{"compound": "AuMg4PtRh2", "space_group": "R-3m", "method": "PBEsol+DMFT", "electronic heat capacity coefficient γ [mJ/(mol K²)]": 2.944}
{"compound": "CN5Ta4Ti2", "space_group": "P3m1", "method": "PBEsol+DMFT", "electronic heat capacity coefficient γ [mJ/(mol K²)]": 22.06}